Computed values

LiBaYTe3 (Cmcm, orthorhombic) by r2SCAN+rVV10 -> V/N 32 Å3/atom
Cd3AsCl3 (Pm) by DFT-HSE06 -> θD from the mean sound velocity 143.8 K
Ag2CdSiSeS3 (Cm, monoclinic), hole carriers by r2SCAN with spin–orbit coupling (remark: The undoped crystal's own electrons and holes change the coefficient by 10 μV/K or more up to 10¹⁸ per cm³ at 900 K, and the second set's often at heavier doping and lower temperature too. Those values hang on the gap, and on giving electrons and holes the same relaxation time. r2SCAN usually makes a gap too narrow. HSE06 gives these bands a gap of 1.85 eV) -> maximum PF/τ at room temperature 10 ×10¹⁰ W/(m K² s), maximum PF/τ at 600 K 23 ×10¹⁰ W/(m K² s), maximum PF/τ at 900 K 34 ×10¹⁰ W/(m K² s)
YPd3Au2 (Cmmm, orthorhombic) by DFT-r2SCAN -> absorption cross section per unit volume of a small sphere in water from 400 to 700 nm 15 μm²/μm³, absorption cross section per unit volume of a small sphere in water from 700 to 1350 nm 6.7 μm²/μm³
SnSi2O6 (C222, orthorhombic), pressure: 5 GPa by DFT-r2SCAN -> cell length a 5.147 Å, b-axis length 9.136 Å, unit-cell parameter c 5.826 Å, crystallographic density Dx 3.284 g/cc, mean nearest-neighbour (NN) spacing 1.633 Å, average Sn-site bond length (4 nearest neighbors) 1.914 Å
Pt2NiGa (I4/mmm, tetragonal) by DFT-r2SCAN -> shear modulus 76.4 GPa, elastic modulus (E) 205 GPa, Poisson's ratio 0.34, crystallographic density Dx 15.6 g/cc, B 217 GPa, elastic anisotropy index Aᵁ 0.52
C6H4Br2S3 (P21/c) by r2SCAN+rVV10 shifted to the HSE06 gap -> direct optical absorption onset E_onset at 1 μm⁻¹ 3.87 eV, theoretical excess of the optical onset over the energy gap 0.06 eV, direct optical absorption onset E_onset at 10 μm⁻¹ 3.93 eV, direct contribution to the absorption coefficient at 589 nm 0.00 per μm, theoretical maximum power conversion efficiency of a 0.5 μm thick solar cell from direct absorption 0.1 %
MoB (I41/amd) by DFT-r2SCAN -> F_vib(50 K) 73 meV per atom, F_vib(100 K) 72 meV per atom, F_vib(200 K) 66 meV per atom, F_vib(298 K) 53 meV per atom, F_vib(600 K) -23 meV per atom, F_vib(1000 K) -178 meV per atom
CdZnTeSe (R3m, rhombohedral) by r2SCAN+rVV10 -> average Bader volume of Cd 22.7 Å3, average Bader volume of Zn 16.3 Å3, average Bader volume of Te 40.8 Å3, average Bader volume of Se 33.2 Å3
PbSiO4 (I-4, tetragonal) by DFT-r2SCAN -> theoretical direct gap Eg,dir 2.820 eV
Tb2Ti2O5S2 (I4/mmm, tetragonal), vacant O site, 8g site at (0, 0.5, 0.1) by DD-RSH-CAM (remark: further charges may be stable; 4f levels left out) -> (2+/+) CTL above the VBM 1.57 eV, (2+/+) CTL below the CBM 1.04 eV, (+/0) CTL above the VBM 2.14 eV, (+/0) CTL below the CBM 0.47 eV
Au2SbS2 (C2/m, monoclinic) by r2SCAN+rVV10 shifted to the HSE06 gap -> na(589 nm) 3.61, n (E ∥ b, λ = 589 nm) 3.67, RI (λ = 589 nm, ⊥ ab plane) 3.83
Ti4TaIn3 (I4/mmm) by DFT-r2SCAN -> density of states at the Fermi level with spin-orbit coupling 0.43 per eV per atom
scheelite-type EuMoO4 by r2SCAN+U+rVV10 -> B0 83 GPa
Sr3Ni2Al7 (R-3m) by DFT-r2SCAN -> shear modulus 42.9 GPa, elastic modulus (E) 105 GPa, Poisson's ratio 0.23, crystallographic density Dx 3.87 g/cc, B 64.1 GPa, elastic anisotropy index Aᵁ 0.07
NiNb3(PO4)6 (P1, triclinic) by r2SCAN+U -> Ni atomic magnetic moment μ(Ni) 1.16 μB
LaI (P63/mmc) by r2SCAN+rVV10 -> mean on-site interatomic force constant (IFC) for La 80 N/m, mean on-site interatomic force constant (IFC) for I 75 N/m
VNi2Ru (I-4m2, tetragonal), 99Ru nuclear gamma resonance (NGR) spectrum by DFT-r2SCAN -> Ru IS vs. Ru metal 0.07 mm/s, Ru quadrupole coupling constant 0.26 mm/s, electric field gradient Vzz at Ru 3.32 ×10²¹ V/m², (Vxx − Vyy)/Vzz at the Ru site 0.00
V (100)/WC (10-10) stack, coincidence cell 2 by r2SCAN+rVV10 -> separation work 6.15 J m-2, shortest interfacial contact distance 2.09 Å, work function difference (V minus WC) -1.29 eV
Na5Ti2S6 (C2/c, monoclinic) by DFT-r2SCAN -> Ti atomic magnetic moment μ(Ti) 0.37 μB
rhombohedral Al2O3 (0001)/SnS2 (0001) stack by r2SCAN+rVV10 -> separation work 0.379 J m-2, shortest interfacial contact distance 2.68 Å, interfacial dipole 0.542 eV
MgCdPb2Sb4 (I-4, tetragonal) by SevenNet-l3i5 (machine-learned potential) -> lowest q = 0 optical phonon frequency ν_opt (minus sign if imaginary) 30.13 cm⁻¹
CuAgGa4As2S4 (C222, orthorhombic) by HISS -> orientationally averaged effective hole mass (harmonic average) 0.331 m0, excess enthalpy over a mechanical mixture of I-4m2 CuGa2AsS2 and I-4m2 AgGa2AsS2 8.267 meV per atom
TiNb2Cu (P4mm), Mo substituting for Ti, 1 in 8 by DFT-PBEsol -> substitutional energy 0.3 eV